We ran rev-vdW-DF2 on HfSnS2Se2 in P-3m1 and found that its formation enthalpy is -0.9 eV per atom.

When cubic Be2 Ge1 in Fm-3m is calculated with MACE-MPA-0 (machine-learned potential), the V/N is 13 Å³ per atom.

We ran r2SCAN+U+rVV10 on AuTiF6 in C2/m and found that its number of electrons in occupied 5d states per Au atom is 9.1, its occupied Au 5d band center relative to the valence band maximum is -2.06 eV, its number of electrons in occupied 3d states per Ti atom is 1.7, its occupied Ti 3d band center relative to the valence band maximum is -4.52 eV, its number of electrons in occupied 2p states per F atom is 5.5 and its occupied F 2p band center relative to the valence band maximum is -3.69 eV.

We ran r2SCAN meta-GGA on orthorhombic Ag1 La2 Zn1 in Pmm2 and found that its number of electrons in occupied 5d states per La atom is 2.5, its mean energy of the filled lanthanum 5d states measured from the Fermi level is -1.60 eV, its number of electrons in occupied 4f states per La atom is 0.2, its mean energy of the filled lanthanum 4f states measured from the Fermi level is -1.17 eV, its number of electrons in occupied 4d states per Ag atom is 9.7 and its mean energy of the filled silver 4d states measured from the Fermi level is -5.11 eV.

We ran HSE06 hybrid DFT on monoclinic Ac2 O6 Rb3 Tl1 in C2/m and found that its calculated Eg^dir is 2.82 eV, its calculated E_gap with SO coupling is 2.60 eV and its calculated minimum direct band gap with spin-orbit coupling is 2.62 eV.

When LaCoRuSi2 in I-4m2 is calculated with r2SCAN meta-GGA, the number of electrons in occupied 4d states per Ru atom is 7.5, the mean energy of the filled ruthenium 4d states measured from the Fermi level is -2.84 eV, the number of electrons in occupied 3p states per Si atom is 2.8 and the mean energy of the filled silicon 3p states measured from the Fermi level is -3.41 eV.

When monoclinic Si4 Y2 Zr3 in P2_1/c is calculated with r2SCAN meta-GGA, the interband ε2 averaged over 800–2500 nm is 28.

We ran HSE06 hybrid DFT on the As(Si)–Sb(Si) pair in Si and found that its trap level Et − Ev (+2/+1) is 0.79 eV, its trap depth Ec − Et (+2/+1) is 0.36 eV, its trap level Et − Ev (+1/0) is 0.84 eV and its trap depth Ec − Et (+1/0) is 0.30 eV.

When a neutral O vacancy in Ca3ZnCoO6 in C2/c (site 8f at 0.13 0.09 0.92, O-rich) is calculated with r2SCAN+U, the E_f is 2.0 eV.

We ran r2SCAN+rVV10 on InFeF6 in P-1 (-0.5% uniaxial strain along [11-20]) and found that its maximum local spin moment is 4.185 Bohr magnetons, its elastic strain energy is 0.041 meV/atom and its longitudinal stress in uniaxial tension (+) or compression (−) is -0.202 GPa.

When monoclinic SrAt2·2H2O in C2/c is calculated with r2SCAN shifted to the HSE06 gap with spin–orbit coupling, the calculated offset of the absorption onset above the band gap is 0.25 eV, the photon energy at which the direct absorption coefficient reaches 10 μm⁻¹ is 3.95 eV, the absorption coefficient at 589 nm from direct transitions is 0.00 per μm and the limiting efficiency of a 0.5-micrometre-thick solar cell based on the direct absorption spectrum is 10.0 %.

We ran HSE06 hybrid DFT on cubic Br6 Fr2 In1 K1 in Fm-3m and found that its calculated Eg^dir is 3.74 eV, its calculated E_gap with SO coupling is 3.63 eV and its calculated minimum direct band gap with spin-orbit coupling is 3.63 eV.